Computed values

compound, space group, system, theory, remark, result
ε-TaN, P-62m, uniaxial strain ∥ [1-100]: +2%, HSE, "doubtful: the average over energy may be far from the value at the Fermi level itself, and can even change the other way", density of states within about 0.2 eV of the Fermi level 0.066 states/eV per atom
VCr5RhNi, P1, same cell size and shape as Ta5VRhNi, r²SCAN, doubtful, density of states within about 0.2 eV of the Fermi level 1.042 states/eV per atom; spin polarisation near the Fermi level 27.35 %; largest spin moment on one atom 3.410 μB
Fe3As, P63/mmc, -, HSE, -, density of states within about 0.2 eV of the Fermi level 0.291 states/eV per atom; spin polarisation near the Fermi level -27.40 %; largest spin moment on one atom 3.021 μB
(100) SrMgAgSn2 surface, I-4m2, 13.8 Å thick film, BEEF-vdW, -, density of states within about 0.2 eV of the Fermi level 0.274 states/eV per atom
Sc2MnFeIr2Al2, P-4m2, -, SCAN+rVV10, -, density of states within about 0.2 eV of the Fermi level 0.297 states/eV per atom; spin polarisation near the Fermi level 5.21 %; largest spin moment on one atom 3.552 μB
TaMnIr2, I-4m2, -, LDA, not the ground state, density of states within about 0.2 eV of the Fermi level 0.878 states/eV per atom; mean Fermi velocity 2.884 10⁵ m/s; spin polarisation near the Fermi level 11.94 %; largest spin moment on one atom 2.337 μB
Ir2RhAl3, Cmmm, -, r²SCAN, -, density of states within about 0.2 eV of the Fermi level 0.291 states/eV per atom
NbCo4Ti5, P4/mmm, 6 GPa, r²SCAN, -, density of states within about 0.2 eV of the Fermi level 0.673 states/eV per atom; spin polarisation near the Fermi level 34.41 %; largest spin moment on one atom 1.308 μB
WPdPt, Cmcm, -, LDA, -, density of states within about 0.2 eV of the Fermi level 0.607 states/eV per atom
Al4AsSe3, I4/mmm, same cell size and shape as Al4AsS3, HISS, -, density of states within about 0.2 eV of the Fermi level 0.259 states/eV per atom
rock-salt ScN, Fm-3m, (110) plane strained biaxially by -1.5%, optB88-vdW, -, "density of states within about 0.2 eV of the Fermi level 0.021 states/eV per atom; energy relative to the unstrained cell 7.706 meV/atom; mean in-plane stress, positive in tension -7.367 GPa"
MoRuCoSi3, Pmm2, -, M11-L, -, density of states within about 0.2 eV of the Fermi level 0.410 states/eV per atom
Nb6FeBi2, P-62m, -3% biaxial strain in the (11-20) plane, MS-B86bl, -, density of states within about 0.2 eV of the Fermi level 0.728 states/eV per atom
In4NAs3, P3m1, same cell size and shape as In4NP3, r²SCAN, -, density of states within about 0.2 eV of the Fermi level 0.067 states/eV per atom; shear modulus (Hill average) 23.39 GPa; Young's modulus (Hill average) 64.78 GPa; elastic constant C11 121.9 GPa; elastic constant C12 77.74 GPa; elastic constant C13 70.90 GPa
LaIrPb2, Cmcm, -, LDA, -, density of states within about 0.2 eV of the Fermi level 0.567 states/eV per atom
1T-TiTe2, P-3m1, "+1.5% shear, axes [1-100] and [0001]", rVV10, -, density of states within about 0.2 eV of the Fermi level 0.521 states/eV per atom; mean Fermi velocity 3.702 10⁵ m/s; energy relative to the unstrained cell 0.299 meV/atom; shear stress 0.224 GPa
(11-20) SrCaNi3 surface, P3m1, 6.0 Å thick film, r²SCAN, -, density of states within about 0.2 eV of the Fermi level 0.768 states/eV per atom; spin polarisation near the Fermi level -29.74 %; largest spin moment on one atom 0.621 μB
Mo2SnSe6, Cm, (001) plane strained biaxially by -1.6%, rev-vdW-DF2, -, "density of states within about 0.2 eV of the Fermi level 0.327 states/eV per atom; energy relative to the unstrained cell 3.597 meV/atom; mean in-plane stress, positive in tension -1.454 GPa"
NiAgAl2, Fm-3m, -, AM05, -, density of states within about 0.2 eV of the Fermi level 0.230 states/eV per atom; mean Fermi velocity 10.80 10⁵ m/s
LaAu, Pm-3m, -, WC, -, density of states within about 0.2 eV of the Fermi level 0.922 states/eV per atom; mean Fermi velocity 5.741 10⁵ m/s
PtSi4, Ccce, 2.5 GPa, GGA-PBEsol, -, density of states within about 0.2 eV of the Fermi level 0.109 states/eV per atom
(110) MnRuCoGa surface, F-43m, 6.1 Å thick film, HSE, -, density of states within about 0.2 eV of the Fermi level 0.297 states/eV per atom; spin polarisation near the Fermi level 8.90 %; largest spin moment on one atom 4.134 μB
Ti2CrN3, I4/mmm, -1.5% biaxial strain in the (001) plane, GGA-PBEsol, -, "density of states within about 0.2 eV of the Fermi level 0.344 states/eV per atom; spin polarisation near the Fermi level -15.16 %; largest spin moment on one atom 1.965 μB; energy relative to the unstrained cell 9.455 meV/atom; mean in-plane stress, positive in tension -11.21 GPa"
Zr5In2Ge, I4/mmm, -, r²SCAN, -, density of states within about 0.2 eV of the Fermi level 0.795 states/eV per atom